Sr$_{4}$BiNTe (space group I4mm), temperature: 600, carriers: holes, doping: 19 by AMSET, without screening, in r2SCAN with spin-orbit coupling => AMSET-calculated hole mobility μ$_{h}$ at 600 K 11 cm² V⁻¹ s⁻¹, Seebeck coefficient calculated with AMSET at 600 K and a hole concentration of 10¹⁹ cm⁻³ 317 μV/K, maximum p-type power factor at 600 K from AMSET 3.2 μW/(cm K²)
AgZnGaTe$_{3}$ (space group C222$_{1}$), temperature: 600, bands: hse06, carriers: holes, doping: 19 by AMSET without the carriers' screening of phonons (r2SCAN's bands fitted to HSE06's, with spin-orbit coupling) => AMSET-calculated hole mobility μ$_{h}$ at 600 K 52 cm² V⁻¹ s⁻¹, AMSET hole mobility along the second-best axis at 600 K 52 cm² V⁻¹ s⁻¹, fraction of hole scattering due to polar phonons in the pure crystal at 600 K 94 %, hole POP scattering rate at 600 K (undoped crystal) 60.5 per ps, μ$_{p}$ from AMSET at 600 K and 10¹⁹ holes/cm³ 40 cm² V⁻¹ s⁻¹, p-type conductivity at p = 10¹⁹ cm⁻³ and 600 K (AMSET) 65 S/cm
Ag$_{2}$ZnSiTe$_{4}$ (space group I-42m), temperature: 600, bands: hse06, carriers: holes, doping: 19 by AMSET without the carriers' screening of phonons (r2SCAN's bands fitted to HSE06's, with spin-orbit coupling) => AMSET-calculated hole mobility μ$_{h}$ at 600 K 55 cm² V⁻¹ s⁻¹, AMSET hole mobility along the second-best axis at 600 K 59 cm² V⁻¹ s⁻¹, fraction of hole scattering due to polar phonons in the pure crystal at 600 K 94 %, hole POP scattering rate at 600 K (undoped crystal) 56.9 per ps, μ$_{p}$ from AMSET at 600 K and 10¹⁹ holes/cm³ 40 cm² V⁻¹ s⁻¹, p-type conductivity at p = 10¹⁹ cm⁻³ and 600 K (AMSET) 64 S/cm